Computed values

Y2V2O3Se2 in I4/mmm, No. 139 / DFT (r2SCAN) / maximum local magnetic moment 1.85 μ_B / magnetic polarization J 0.00 T / energetic preference for ferromagnetism over the lowest-lying alternative ordering -390 meV per magnetic atom
GdThC2Br in Cm, No. 8 / r²SCAN+rVV10 (remark: the magnetic order is undecided) / maximum local magnetic moment 6.88 μ_B / magnetic polarization J 0.00 T / magnitude of the spin polarization at the Fermi level 0.0 % / energetic preference for ferromagnetism over the lowest-lying alternative ordering -1 meV per magnetic atom
Co2TeO6 in C2/m / r²SCAN+U+rVV10 / maximum local magnetic moment 2.95 μ_B / magnetic polarization J 0.00 T / energetic preference for ferromagnetism over the lowest-lying alternative ordering -172.3 meV per magnetic atom
Zr3Mn3BAs2 in P-62m, No. 189 / DFT (r2SCAN) / maximum local magnetic moment 3.23 μ_B / magnetic polarization J 0.69 T / magnitude of the spin polarization at the Fermi level 39 % / energetic preference for ferromagnetism over the lowest-lying alternative ordering 40 meV per magnetic atom
SrLuCuCoO5 in P4mm, No. 99 / DFT (r2SCAN) / maximum local magnetic moment 2.57 μ_B / magnetic polarization J 0.00 T / energetic preference for ferromagnetism over the lowest-lying alternative ordering -193 meV per magnetic atom
GdYPb in P6_3/mmc, No. 194 / DFT (r2SCAN) / maximum local magnetic moment 7.80 μ_B / magnetic polarization J 1.21 T / magnitude of the spin polarization at the Fermi level 71 % / energetic preference for ferromagnetism over the lowest-lying alternative ordering 81 meV per magnetic atom
K2LiNi3O8 in Pm, No. 6 / r²SCAN+U (remark: the magnetic order is undecided) / maximum local magnetic moment 0.41 μ_B / magnetic polarization J 0.07 T / energetic preference for ferromagnetism over the lowest-lying alternative ordering 0.0 meV per magnetic atom
Gd8C8Br3 in Pmm2, No. 25 / r²SCAN+rVV10 / maximum local magnetic moment 6.91 μ_B / magnetic polarization J 0.00 T / magnitude of the spin polarization at the Fermi level 0.0 % / energetic preference for ferromagnetism over the lowest-lying alternative ordering -19 meV per magnetic atom
CuNi4O5 in I4/m, No. 87 / r²SCAN+U / maximum local magnetic moment 1.65 μ_B / magnetic polarization J 0.00 T / energetic preference for ferromagnetism over the lowest-lying alternative ordering -79 meV per magnetic atom
Ca2Co3Fe2O10 in P1, No. 1 / DFT (r2SCAN) / maximum local magnetic moment 3.77 μ_B / magnetic polarization J 0.00 T / energetic preference for ferromagnetism over the lowest-lying alternative ordering -5 meV per magnetic atom
TlMn2Te2 in I4/mmm / DFT (r2SCAN) / maximum local magnetic moment 4.06 μ_B / magnetic polarization J 0.00 T / magnitude of the spin polarization at the Fermi level 0.0 % / energetic preference for ferromagnetism over the lowest-lying alternative ordering -123 meV per magnetic atom
Ca2Mn5Al3 in I4/mmm, No. 139 / DFT (r2SCAN) (remark: the magnetic order is undecided) / maximum local magnetic moment 3.80 μ_B / magnetic polarization J 0.69 T / magnitude of the spin polarization at the Fermi level 14 % / energetic preference for ferromagnetism over the lowest-lying alternative ordering -77 meV per magnetic atom
nickelous oxide (NiO) in P6_3/mmc, No. 194 / r²SCAN+U / maximum local magnetic moment 1.65 μ_B / magnetic polarization J 0.00 T / energetic preference for ferromagnetism over the lowest-lying alternative ordering -86 meV per magnetic atom [experimental value: NiO (Fm-3m): ordered moment 1.81 μB (single crystal, for Ni, spin moment gS, neutron diffraction)]
ScMnBe4 in F-43m, No. 216 / DFT (r2SCAN) / maximum local magnetic moment 2.96 μ_B / magnetic polarization J 0.36 T / magnitude of the spin polarization at the Fermi level 96 % / energetic preference for ferromagnetism over the lowest-lying alternative ordering 63 meV per magnetic atom
KCr2OF5 in P4/mmm, No. 123 / r²SCAN+U / maximum local magnetic moment 2.22 μ_B / magnetic polarization J 0.00 T / energetic preference for ferromagnetism over the lowest-lying alternative ordering -121 meV per magnetic atom
La2MgMoO6 in P-1, No. 2 / r²SCAN+U / maximum local magnetic moment 1.07 μ_B / magnetic polarization J 0.00 T / energetic preference for ferromagnetism over the lowest-lying alternative ordering -6 meV per magnetic atom